DFT results

| formula | symmetry | case | method | remark | result |
|---|---|---|---|---|---|
| trititanic acid | C2/m | conduction-band electrons | HSE06 + spin-orbit coupling | - | thermoelectric power (TEP) at 900 K with doping of 1e+18 per cubic centimetre -769 μV K⁻¹; thermoelectric power (TEP) at 900 K with doping of 1e+19 per cubic centimetre -571 μV K⁻¹; thermoelectric power (TEP) at 900 K with doping of 1e+20 per cubic centimetre -372 μV K⁻¹; thermoelectric power (TEP) at 900 K with doping of 1e+21 per cubic centimetre -176 μV K⁻¹ |
| cubic perovskite rubidium lead fluoride | - | conduction-band electrons | HSE06 + spin-orbit coupling | - | thermoelectric power (TEP) at 900 K with doping of 1e+18 per cubic centimetre -532 μV K⁻¹; thermoelectric power (TEP) at 900 K with doping of 1e+19 per cubic centimetre -336 μV K⁻¹; thermoelectric power (TEP) at 900 K with doping of 1e+20 per cubic centimetre -158 μV K⁻¹ |
| Ca2SnO2S2 | C2/m | conduction-band electrons | r²SCAN + spin-orbit coupling | - | thermoelectric power (TEP) at 900 K with doping of 1e+18 per cubic centimetre -745 μV K⁻¹; thermoelectric power (TEP) at 900 K with doping of 1e+19 per cubic centimetre -547 μV K⁻¹; thermoelectric power (TEP) at 900 K with doping of 1e+20 per cubic centimetre -349 μV K⁻¹; thermoelectric power (TEP) at 900 K with doping of 1e+21 per cubic centimetre -154 μV K⁻¹ |
| vacancy-ordered double perovskite rubidium hexabromotellurate | - | p-type transport | HSE06 + spin-orbit coupling | - | thermoelectric power (TEP) at 900 K with doping of 1e+18 per cubic centimetre 750 μV K⁻¹; thermoelectric power (TEP) at 900 K with doping of 1e+19 per cubic centimetre 552 μV K⁻¹; thermoelectric power (TEP) at 900 K with doping of 1e+20 per cubic centimetre 353 μV K⁻¹; thermoelectric power (TEP) at 900 K with doping of 1e+21 per cubic centimetre 147 μV K⁻¹ |
| CaAu2SnSe4 | I222 | conduction-band electrons | r²SCAN + spin-orbit coupling | - | thermoelectric power (TEP) at 900 K with doping of 1e+18 per cubic centimetre -629 μV K⁻¹; thermoelectric power (TEP) at 900 K with doping of 1e+19 per cubic centimetre -434 μV K⁻¹; thermoelectric power (TEP) at 900 K with doping of 1e+20 per cubic centimetre -249 μV K⁻¹; thermoelectric power (TEP) at 900 K with doping of 1e+21 per cubic centimetre -106 μV K⁻¹ |
| cubic calcium metatantalate | - | p-type transport | HSE06 + spin-orbit coupling | - | thermoelectric power (TEP) at 900 K with doping of 1e+18 per cubic centimetre 863 μV K⁻¹; thermoelectric power (TEP) at 900 K with doping of 1e+19 per cubic centimetre 665 μV K⁻¹; thermoelectric power (TEP) at 900 K with doping of 1e+20 per cubic centimetre 467 μV K⁻¹; thermoelectric power (TEP) at 900 K with doping of 1e+21 per cubic centimetre 269 μV K⁻¹ |
| Cu2O | P21/m | holes | r²SCAN + spin-orbit coupling | The undoped crystal's own electrons and holes change the coefficient by 10 μV/K or more up to 10²⁰ per cm³ at 300 K, up to 10²⁰ at 600 K and up to 10²¹ at 900 K, and the second set's often at heavier doping and lower temperature too. Those values, of which some even have their sign reversed, hang on the overlap, and on giving electrons and holes the same relaxation time. r2SCAN can close a real gap. HSE06 gives these bands a gap of 0.35 eV | thermoelectric power (TEP) at 900 K with doping of 1e+18 per cubic centimetre -12 μV K⁻¹; thermoelectric power (TEP) at 900 K with doping of 1e+19 per cubic centimetre -9 μV K⁻¹; thermoelectric power (TEP) at 900 K with doping of 1e+20 per cubic centimetre 20 μV K⁻¹; thermoelectric power (TEP) at 900 K with doping of 1e+21 per cubic centimetre 99 μV K⁻¹ |
| Na2Te | Fm-3m | electrons | HSE06 + spin-orbit coupling | - | thermoelectric power (TEP) at 900 K with doping of 1e+18 per cubic centimetre -450 μV K⁻¹; thermoelectric power (TEP) at 900 K with doping of 1e+19 per cubic centimetre -257 μV K⁻¹; thermoelectric power (TEP) at 900 K with doping of 1e+20 per cubic centimetre -98 μV K⁻¹ |
| Ba3Bi2Te2S4 | R-3m | conduction-band electrons | HSE06 + spin-orbit coupling | - | thermoelectric power (TEP) at 900 K with doping of 1e+18 per cubic centimetre -174 μV K⁻¹; thermoelectric power (TEP) at 900 K with doping of 1e+19 per cubic centimetre -200 μV K⁻¹; thermoelectric power (TEP) at 900 K with doping of 1e+20 per cubic centimetre -92 μV K⁻¹ |
| BaSbSe2F | P-1 | conduction-band electrons | HSE06 + spin-orbit coupling | - | thermoelectric power (TEP) at 900 K with doping of 1e+18 per cubic centimetre -636 μV K⁻¹; thermoelectric power (TEP) at 900 K with doping of 1e+19 per cubic centimetre -439 μV K⁻¹; thermoelectric power (TEP) at 900 K with doping of 1e+20 per cubic centimetre -252 μV K⁻¹; thermoelectric power (TEP) at 900 K with doping of 1e+21 per cubic centimetre -112 μV K⁻¹ |
| RbSn2Br5 | I4/mcm | conduction-band electrons | r²SCAN + spin-orbit coupling | - | thermoelectric power (TEP) at 900 K with doping of 1e+18 per cubic centimetre -606 μV K⁻¹; thermoelectric power (TEP) at 900 K with doping of 1e+19 per cubic centimetre -408 μV K⁻¹; thermoelectric power (TEP) at 900 K with doping of 1e+20 per cubic centimetre -217 μV K⁻¹; thermoelectric power (TEP) at 900 K with doping of 1e+21 per cubic centimetre -96 μV K⁻¹ |
| Sr3BiN | Pm-3m | electrons | r²SCAN + spin-orbit coupling | The undoped crystal's own electrons and holes change the coefficient by 10 μV/K or more up to 10¹⁸ per cm³ at 600 K and up to 10¹⁹ at 900 K, and the second set's often at heavier doping and lower temperature too. Those values hang on the gap, and on giving electrons and holes the same relaxation time. r2SCAN usually makes a gap too narrow. HSE06 gives these bands a gap of 0.58 eV | thermoelectric power (TEP) at 900 K with doping of 1e+18 per cubic centimetre -43 μV K⁻¹; thermoelectric power (TEP) at 900 K with doping of 1e+19 per cubic centimetre -258 μV K⁻¹; thermoelectric power (TEP) at 900 K with doping of 1e+20 per cubic centimetre -184 μV K⁻¹ |
| Al2TeS2 | I41md | electrons | HSE06 + spin-orbit coupling | - | thermoelectric power (TEP) at 900 K with doping of 1e+18 per cubic centimetre -706 μV K⁻¹; thermoelectric power (TEP) at 900 K with doping of 1e+19 per cubic centimetre -508 μV K⁻¹; thermoelectric power (TEP) at 900 K with doping of 1e+20 per cubic centimetre -316 μV K⁻¹; thermoelectric power (TEP) at 900 K with doping of 1e+21 per cubic centimetre -142 μV K⁻¹ |
| SrAg2Se2 | P-3m1 | conduction-band electrons | HSE06 + spin-orbit coupling | - | thermoelectric power (TEP) at 900 K with doping of 1e+18 per cubic centimetre -402 μV K⁻¹; thermoelectric power (TEP) at 900 K with doping of 1e+19 per cubic centimetre -213 μV K⁻¹; thermoelectric power (TEP) at 900 K with doping of 1e+20 per cubic centimetre -76 μV K⁻¹ |
| HfSeS | P3m1 | p-type transport | r²SCAN + spin-orbit coupling | The undoped crystal's own electrons and holes change the coefficient by 10 μV/K or more up to 10¹⁸ per cm³ at 900 K, and the second set's often at heavier doping and lower temperature too. Those values hang on the gap, and on giving electrons and holes the same relaxation time. r2SCAN usually makes a gap too narrow. HSE06 gives these bands a gap of 1.28 eV | thermoelectric power (TEP) at 900 K with doping of 1e+18 per cubic centimetre 322 μV K⁻¹; thermoelectric power (TEP) at 900 K with doping of 1e+19 per cubic centimetre 434 μV K⁻¹; thermoelectric power (TEP) at 900 K with doping of 1e+20 per cubic centimetre 255 μV K⁻¹; thermoelectric power (TEP) at 900 K with doping of 1e+21 per cubic centimetre 111 μV K⁻¹ |
| aurous sulfide | Pn-3m | conduction-band electrons | HSE06 + spin-orbit coupling | - | thermoelectric power (TEP) at 900 K with doping of 1e+18 per cubic centimetre -560 μV K⁻¹; thermoelectric power (TEP) at 900 K with doping of 1e+19 per cubic centimetre -365 μV K⁻¹; thermoelectric power (TEP) at 900 K with doping of 1e+20 per cubic centimetre -197 μV K⁻¹ |
| RbPaF6 | Cmme | p-type transport | r²SCAN + spin-orbit coupling | The holes are so heavy that they may hop rather than move in bands, which the calculation assumes | thermoelectric power (TEP) at 900 K with doping of 1e+18 per cubic centimetre 869 μV K⁻¹; thermoelectric power (TEP) at 900 K with doping of 1e+19 per cubic centimetre 671 μV K⁻¹; thermoelectric power (TEP) at 900 K with doping of 1e+20 per cubic centimetre 473 μV K⁻¹; thermoelectric power (TEP) at 900 K with doping of 1e+21 per cubic centimetre 275 μV K⁻¹ |
| HfGe2O6 | C2/c | p-type transport | HSE06 + spin-orbit coupling | - | thermoelectric power (TEP) at 900 K with doping of 1e+18 per cubic centimetre 835 μV K⁻¹; thermoelectric power (TEP) at 900 K with doping of 1e+19 per cubic centimetre 636 μV K⁻¹; thermoelectric power (TEP) at 900 K with doping of 1e+20 per cubic centimetre 438 μV K⁻¹; thermoelectric power (TEP) at 900 K with doping of 1e+21 per cubic centimetre 243 μV K⁻¹ |
| lanthanum lutetium oxide | R-3 | conduction-band electrons | r²SCAN + spin-orbit coupling | - | thermoelectric power (TEP) at 900 K with doping of 1e+18 per cubic centimetre -693 μV K⁻¹; thermoelectric power (TEP) at 900 K with doping of 1e+19 per cubic centimetre -495 μV K⁻¹; thermoelectric power (TEP) at 900 K with doping of 1e+20 per cubic centimetre -306 μV K⁻¹; thermoelectric power (TEP) at 900 K with doping of 1e+21 per cubic centimetre -154 μV K⁻¹ |
| Ag3SbSe4 | I-42m | holes | r²SCAN + spin-orbit coupling | The undoped crystal's own electrons and holes change the coefficient by 10 μV/K or more up to 10¹⁹ per cm³ at 300 K, up to 10²⁰ at 600 K and up to 10²⁰ at 900 K, and the second set's often at heavier doping and lower temperature too. Those values, of which some even have their sign reversed, hang on the gap, and on giving electrons and holes the same relaxation time. r2SCAN can close a real gap. HSE06 gives these bands a gap of 0.45 eV | thermoelectric power (TEP) at 900 K with doping of 1e+18 per cubic centimetre -32 μV K⁻¹; thermoelectric power (TEP) at 900 K with doping of 1e+19 per cubic centimetre -4 μV K⁻¹; thermoelectric power (TEP) at 900 K with doping of 1e+20 per cubic centimetre 197 μV K⁻¹; thermoelectric power (TEP) at 900 K with doping of 1e+21 per cubic centimetre 162 μV K⁻¹ |
| tetragonal ADA (ADA) | - | conduction-band electrons | HSE06 + spin-orbit coupling | - | thermoelectric power (TEP) at 900 K with doping of 1e+18 per cubic centimetre -553 μV K⁻¹; thermoelectric power (TEP) at 900 K with doping of 1e+19 per cubic centimetre -356 μV K⁻¹; thermoelectric power (TEP) at 900 K with doping of 1e+20 per cubic centimetre -171 μV K⁻¹ |
| Sb2TeSe2 | R3m | p-type transport | HSE06 + spin-orbit coupling | - | thermoelectric power (TEP) at 900 K with doping of 1e+18 per cubic centimetre 78 μV K⁻¹; thermoelectric power (TEP) at 900 K with doping of 1e+19 per cubic centimetre 308 μV K⁻¹; thermoelectric power (TEP) at 900 K with doping of 1e+20 per cubic centimetre 268 μV K⁻¹; thermoelectric power (TEP) at 900 K with doping of 1e+21 per cubic centimetre 113 μV K⁻¹ |
| Cs2TeOF4 | Cmcm | conduction-band electrons | r²SCAN + spin-orbit coupling | - | thermoelectric power (TEP) at 900 K with doping of 1e+18 per cubic centimetre -784 μV K⁻¹; thermoelectric power (TEP) at 900 K with doping of 1e+19 per cubic centimetre -585 μV K⁻¹; thermoelectric power (TEP) at 900 K with doping of 1e+20 per cubic centimetre -386 μV K⁻¹; thermoelectric power (TEP) at 900 K with doping of 1e+21 per cubic centimetre -186 μV K⁻¹ |
| ErSeI | Pmmn | p-type transport | HSE | - | thermoelectric power (TEP) at 900 K with doping of 1e+18 per cubic centimetre 721 μV K⁻¹; thermoelectric power (TEP) at 900 K with doping of 1e+19 per cubic centimetre 523 μV K⁻¹; thermoelectric power (TEP) at 900 K with doping of 1e+20 per cubic centimetre 328 μV K⁻¹; thermoelectric power (TEP) at 900 K with doping of 1e+21 per cubic centimetre 152 μV K⁻¹ |
| silver permanganate | P21/c | p-type transport | HSE06 + spin-orbit coupling | - | thermoelectric power (TEP) at 900 K with doping of 1e+18 per cubic centimetre 736 μV K⁻¹; thermoelectric power (TEP) at 900 K with doping of 1e+19 per cubic centimetre 558 μV K⁻¹; thermoelectric power (TEP) at 900 K with doping of 1e+20 per cubic centimetre 361 μV K⁻¹; thermoelectric power (TEP) at 900 K with doping of 1e+21 per cubic centimetre 167 μV K⁻¹ |
| SrCaO2 | I41/amd | conduction-band electrons | HSE06 + spin-orbit coupling | - | thermoelectric power (TEP) at 900 K with doping of 1e+18 per cubic centimetre -660 μV K⁻¹; thermoelectric power (TEP) at 900 K with doping of 1e+19 per cubic centimetre -463 μV K⁻¹; thermoelectric power (TEP) at 900 K with doping of 1e+20 per cubic centimetre -271 μV K⁻¹; thermoelectric power (TEP) at 900 K with doping of 1e+21 per cubic centimetre -104 μV K⁻¹ |
| Ca2MgAsP | Cmc21 | electrons | r²SCAN + spin-orbit coupling | - | thermoelectric power (TEP) at 900 K with doping of 1e+18 per cubic centimetre -588 μV K⁻¹; thermoelectric power (TEP) at 900 K with doping of 1e+19 per cubic centimetre -392 μV K⁻¹; thermoelectric power (TEP) at 900 K with doping of 1e+20 per cubic centimetre -211 μV K⁻¹; thermoelectric power (TEP) at 900 K with doping of 1e+21 per cubic centimetre -99 μV K⁻¹ |
| Sr4Hf3TiO12 | P-1 | holes | r²SCAN + spin-orbit coupling | - | thermoelectric power (TEP) at 900 K with doping of 1e+18 per cubic centimetre 874 μV K⁻¹; thermoelectric power (TEP) at 900 K with doping of 1e+19 per cubic centimetre 675 μV K⁻¹; thermoelectric power (TEP) at 900 K with doping of 1e+20 per cubic centimetre 477 μV K⁻¹; thermoelectric power (TEP) at 900 K with doping of 1e+21 per cubic centimetre 281 μV K⁻¹ |
| BiPdSbO6 | P-31c | conduction-band electrons | HSE06 + spin-orbit coupling | - | thermoelectric power (TEP) at 900 K with doping of 1e+18 per cubic centimetre -768 μV K⁻¹; thermoelectric power (TEP) at 900 K with doping of 1e+19 per cubic centimetre -570 μV K⁻¹; thermoelectric power (TEP) at 900 K with doping of 1e+20 per cubic centimetre -371 μV K⁻¹; thermoelectric power (TEP) at 900 K with doping of 1e+21 per cubic centimetre -169 μV K⁻¹ |
| wurtzite copper iodide | - | conduction-band electrons | r²SCAN + spin-orbit coupling | - | thermoelectric power (TEP) at 900 K with doping of 1e+18 per cubic centimetre -424 μV K⁻¹; thermoelectric power (TEP) at 900 K with doping of 1e+19 per cubic centimetre -233 μV K⁻¹; thermoelectric power (TEP) at 900 K with doping of 1e+20 per cubic centimetre -88 μV K⁻¹ |
| PbFCl-type terbium oxychloride | - | p-type transport | r²SCAN + spin-orbit coupling | - | thermoelectric power (TEP) at 900 K with doping of 1e+18 per cubic centimetre 855 μV K⁻¹; thermoelectric power (TEP) at 900 K with doping of 1e+19 per cubic centimetre 657 μV K⁻¹; thermoelectric power (TEP) at 900 K with doping of 1e+20 per cubic centimetre 460 μV K⁻¹; thermoelectric power (TEP) at 900 K with doping of 1e+21 per cubic centimetre 268 μV K⁻¹ |
| CaMgGe | Pnma | electrons | r²SCAN + spin-orbit coupling | The undoped crystal's own electrons and holes change the coefficient by 10 μV/K or more up to 10¹⁸ per cm³ at 300 K, up to 10¹⁹ at 600 K and up to 10²⁰ at 900 K, and the second set's often at heavier doping and lower temperature too. Those values hang on the gap, and on giving electrons and holes the same relaxation time. r2SCAN usually makes a gap too narrow. HSE06 gives these bands a gap of 0.27 eV | thermoelectric power (TEP) at 900 K with doping of 1e+18 per cubic centimetre -30 μV K⁻¹; thermoelectric power (TEP) at 900 K with doping of 1e+19 per cubic centimetre -65 μV K⁻¹; thermoelectric power (TEP) at 900 K with doping of 1e+20 per cubic centimetre -232 μV K⁻¹; thermoelectric power (TEP) at 900 K with doping of 1e+21 per cubic centimetre -140 μV K⁻¹ |